crystal & symmetry & theory & result \\
\hline
AgAu2In2 intermetallic & P4/mbm, #127 & DFT-r2SCAN & number of 5p electrons per indium atom in filled states 2.1; occupied In 5p band center relative to the Fermi level -3.93 eV \\
Sr6MgZn5 & Cmmm & DFT-r2SCAN & number of 3d electrons per zinc atom in filled states 10; occupied Zn 3d band center relative to the Fermi level -7.16 eV \\
double perovskite Ca2FeO6Sb & - & r2SCAN+U & number of 2p electrons per oxygen atom in filled states 5.2; occupied O 2p band centre relative to the VBM -2.23 eV \\
K2BiPuS4 & P2/m & r2SCAN+rVV10 & number of 5f electrons per plutonium atom in filled states 5.3; occupied Pu 5f band centre relative to the VBM -0.51 eV; number of 3p electrons per sulfur atom in filled states 4.8; occupied S 3p band centre relative to the VBM -2.70 eV \\
Mn3O5F & P-1 & r2SCAN+U & number of 3d electrons per manganese atom in filled states 4.8; occupied Mn 3d band center relative to the Fermi level -4.82 eV; number of 2p electrons per oxygen atom in filled states 5.0; occupied O 2p band center relative to the Fermi level -3.98 eV; number of 2p electrons per fluorine atom in filled states 5.6; occupied F 2p band center relative to the Fermi level -6.06 eV \\
NiO6SbZn2 & P21/m, #11 & r2SCAN+U & number of 5p electrons per antimony atom in filled states 1.1; occupied Sb 5p band centre relative to the VBM -5.32 eV; number of 2p electrons per oxygen atom in filled states 5.1; occupied O 2p band centre relative to the VBM -3.00 eV \\
C10H15NO2S & P21 & r2SCAN+rVV10 & number of 2p electrons per carbon atom in filled states 2.9; occupied C 2p band centre relative to the VBM -4.73 eV; number of 1s electrons per hydrogen atom in filled states 0.6; occupied H 1s band centre relative to the VBM -5.18 eV; number of 2p electrons per oxygen atom in filled states 4.7; occupied O 2p band centre relative to the VBM -4.09 eV \\
γ-zinc orthophosphate & - & DFT-r2SCAN & number of 3d electrons per zinc atom in filled states 9.9; occupied Zn 3d band centre relative to the VBM -4.02 eV; number of 3p electrons per phosphorus atom in filled states 1.0; occupied P 3p band centre relative to the VBM -5.24 eV; number of 2p electrons per oxygen atom in filled states 5.2; occupied O 2p band centre relative to the VBM -3.10 eV \\
Cs3K3HgCl8 (cesium potassium mercury chloride) & R-3m, #166 & r2SCAN+rVV10 & number of 3p electrons per chlorine atom in filled states 5.8; occupied Cl 3p band centre relative to the VBM -0.95 eV \\
C14H14B2CuN2O8S4 & P-1 & r2SCAN+rVV10 & number of 3p electrons per sulfur atom in filled states 4.3; occupied S 3p band centre relative to the VBM -3.27 eV \\
Hg5Se4Te & P3m1, #156 & r2SCAN+rVV10 & number of 4p electrons per selenium atom in filled states 4.9; occupied Se 4p band center relative to the Fermi level -2.98 eV \\
C18H16N4Pt & C2/c, #15 & r2SCAN+rVV10 & number of 2p electrons per carbon atom in filled states 2.8; occupied C 2p band centre relative to the VBM -4.50 eV \\